DFT results

Within DFT (r2SCAN), tetragonal YCmV$_{2}$O$_{8}$ in I-4m2 is found to have an other spins edge below the valence band top of 0.87 eV and an other spins edge above the conduction band bottom of 0.10 eV.

Within r²SCAN+rVV10, monoclinic KBePuSe$_{3}$ in P2$_{1}$/m is found to have an other spins edge below the valence band top of 1.24 eV and an other spins edge above the conduction band bottom of 1.14 eV.

RhSnF6 in P-1 was studied in DFT (r2SCAN), where its other spins edge below the valence band top equals 0.26 eV and its other spins edge above the conduction band bottom equals 0.48 eV.

C4H17MnN3O10S in P-1 was studied in r²SCAN+U+rVV10, where its other spins edge below the valence band top equals 0.57 eV and its other spins edge above the conduction band bottom equals 0.02 eV.